| compound | space group | functional | result |
|---|---|---|---|
| TlPb2YBr8 | P2/m | r2SCAN shifted to the HSE06 gap + spin-orbit coupling | long-wavelength limit of the optical refractive index n_∞ 2.10; high-frequency dielectric constant 4.40; n at 589 nm 2.21; Δn (long-wavelength limit) 0.055; 589 nm birefringence 0.054; reciprocal dispersive power 12 |
| Na2SrUTe4 | I-4m2 | r2SCAN+rVV10 shifted to the HSE06 gap | ordinary refractive index at 589 nm 2.76; c-axis refractive index at 589 nm 3.09 |